First-principles data

Crystal; Space group; System; Theory; Remark; Result; measured
Ti5Ta2Nb; Fmm2; -; r2SCAN; -; "hull distance 99 meV per atom; cohesive energy Ec 5.62 eV per atom; DOS at the Fermi level 1.20 per eV per atom; γ_band 22.56 mJ/(mol K²); ρ_calc 8.23 g cm⁻³; ΔEf with SOC 0.092 eV per atom"; -
Th3P4-type La3Se4; -; -; r2SCAN, quasi-harmonic to first order, at constant pressure, with the electrons' part, if any; -; heat capacity at constant pressure at 300 K (r2SCAN) 179.2 J/(mol K); -
Hf3Rh4Al; P4/mmm; -; r2SCAN; -; "hull distance 72 meV per atom; cohesive energy Ec 6.50 eV per atom; DOS at the Fermi level 0.59 per eV per atom; γ_band 11.12 mJ/(mol K²); ρ_calc 12.36 g cm⁻³; ΔEf with SOC -0.954 eV per atom"; -
ScNiZn3; Pm-3m; -; r2SCAN; -; "hull distance 16 meV per atom; cohesive energy Ec 2.97 eV per atom; DOS at the Fermi level 0.50 per eV per atom; γ_band 5.95 mJ/(mol K²); ρ_calc 6.71 g cm⁻³"; -
Sr3Mg7Ge4; C2/m; -; r2SCAN; -; "hull distance 43 meV per atom; cohesive energy Ec 2.79 eV per atom; DOS at the Fermi level 0.28 per eV per atom; γ_band 9.2 mJ/(mol K²); ρ_calc 3.55 g cm⁻³"; -
intermetallic ThPdIn; No. 189; -; r2SCAN; -; "hull distance 0.0 meV per atom; cohesive energy Ec 4.96 eV per atom; DOS at the Fermi level 0.48 per eV per atom; γ_band 3.39 mJ/(mol K²); ρ_calc 10.76 g cm⁻³; ΔEf with SOC -0.822 eV per atom"; -
intermetallic TiRuPtAl; No. 99; -; r2SCAN; -; entropy at 298.15 K 124.20 J/(mol K); -
FrMn2O18P6; No. 12; -; r2SCAN+U; -; "hull distance 2 meV per atom; DOS at the Fermi level 0.10 per eV per atom; γ_band 6.2 mJ/(mol K²); ρ_calc 3.36 g cm⁻³; ΔEf with SOC -2.411 eV per atom"; -
intermetallic CaYNi2; No. 123; in the unit cell of CaYPt2; PBEsol+DMFT; -; electronic heat capacity coefficient 6.900 mJ/(mol K²); -
calcium rhodium iridium phosphide CaRhIrP2; No. 12; -; r2SCAN; -; "hull distance 87 meV per atom; cohesive energy Ec 5.26 eV per atom; DOS at the Fermi level 0.39 per eV per atom; γ_band 4.55 mJ/(mol K²); ρ_calc 7.45 g cm⁻³; ΔEf with SOC -0.965 eV per atom"; -
barium palladium niobium oxide Ba2PdNbO6; No. 225; -; r2SCAN; -; "hull distance 45 meV per atom; cohesive energy Ec 5.68 eV per atom; DOS at the Fermi level 0.13 per eV per atom; γ_band 3.0 mJ/(mol K²); ρ_calc 6.89 g cm⁻³"; -
KC8; Fddd; -; r2SCAN; -; "SC gap 0.22 meV; relative width of the superconducting gap distribution 69 %; λL 57 nm; coherence length 410 nm; Sommerfeld constant γ including the electron-phonon factor (1 + λ) 6.4 mJ/(K² mol of formula units); sum of the spin-up and spin-down DOS at the Fermi energy 0.21 per eV per atom"; Sommerfeld coefficient = 6.273 mJ/(mol K²) (low-temperature specific heat)
Ca2YIn2; P4/mbm; -; r2SCAN; -; "hull distance 99 meV per atom; cohesive energy Ec 3.06 eV per atom; DOS at the Fermi level 0.49 per eV per atom; γ_band 5.70 mJ/(mol K²); ρ_calc 4.33 g cm⁻³"; -
scandium indium sulfide ScIn3S6; No. 11; -; r2SCAN; -; "Cv(50 K) 64 J/(mol K); Cv(100 K) 140 J/(mol K); Cv(200 K) 209 J/(mol K); Cv(298 K) 229 J/(mol K); Cv(600 K) 244 J/(mol K); Cv(1000 K) 248 J/(mol K)"; -
AlLiO8Se2; No. 5; -; r2SCAN, harmonic; -; "ω_upper/ω_lower of the lowest phonon gap (r2SCAN, 1 if none) 1.05; vibrational zero-point energy at the r²SCAN level 81.5 meV per atom; lattice vibrational entropy (r2SCAN, T = 298 K) 239 J/(mol K)"; -
cadmium beryllium telluride CdBe4Te5; No. 119; -; r2SCAN+rVV10, harmonic; -; "vibrational zero-point energy at the r²SCAN level 44.6 meV per atom; lattice vibrational entropy (r2SCAN, T = 298 K) 308 J/(mol K)"; -
vanadium tin antimonide V6SnSb; No. 200; -; r2SCAN; -; "hull distance 16 meV per atom; cohesive energy Ec 4.43 eV per atom; DOS at the Fermi level 0.87 per eV per atom; γ_band 16.32 mJ/(mol K²); ρ_calc 7.61 g cm⁻³; ΔEf with SOC -0.196 eV per atom"; -
AsC2InMo4; No. 187; in the unit cell of V4InC2As; PBEsol+DMFT; -; electronic heat capacity coefficient 11.584 mJ/(mol K²); -
Ta2Ti; I4/mmm; -; PBEsol; -; "min. optical phonon freq. at Γ (imag. as negative) 134.2 cm-1; mean coefficient of linear thermal expansion at T = 300 K 7.374 10⁻⁶/K; heat-capacity-weighted average of the mode Grüneisen parameters at 300 K 1.516; isobaric heat capacity at 300 K 76.59 J/(mol K); entropy at 298.15 K 124.02 J/(mol K)"; -
ZnMnScS4; Imma; -; r2SCAN; -; "vibrational entropy S_vib at T = 50 K 15.4 J/(mol K); vibrational entropy S_vib at T = 100 K 57.4 J/(mol K); vibrational entropy S_vib at T = 200 K 140.0 J/(mol K); vibrational entropy S_vib at T = 298 K 200.2 J/(mol K); vibrational entropy S_vib at T = 600 K 316.4 J/(mol K); vibrational entropy S_vib at T = 1000 K 403.9 J/(mol K)"; -
intermetallic TaCoCuAl; No. 216; -; r2SCAN; -; "hull distance 120 meV per atom; cohesive energy Ec 5.30 eV per atom; DOS at the Fermi level 0.05 per eV per atom; γ_band 0.52 mJ/(mol K²); ρ_calc 10.32 g cm⁻³; ΔEf with SOC -0.253 eV per atom"; -
CsCl-type CoZr; -; -; PBEsol+DMFT; not the ground state; electronic heat capacity coefficient 9.878 mJ/(mol K²); -
Au8In3Sn; Cm; -; r2SCAN; -; "hull distance 42 meV per atom; cohesive energy Ec 3.28 eV per atom; DOS at the Fermi level 0.34 per eV per atom; γ_band 9.6 mJ/(mol K²); ρ_calc 13.07 g cm⁻³; ΔEf with SOC -0.126 eV per atom"; -
KSn4(PO4)3; R3c; -; r2SCAN; -; "vibrational entropy S_vib at T = 50 K 66 J/(mol K); vibrational entropy S_vib at T = 100 K 162 J/(mol K); vibrational entropy S_vib at T = 200 K 324 J/(mol K); vibrational entropy S_vib at T = 298 K 452 J/(mol K); vibrational entropy S_vib at T = 600 K 732 J/(mol K); vibrational entropy S_vib at T = 1000 K 968 J/(mol K)"; -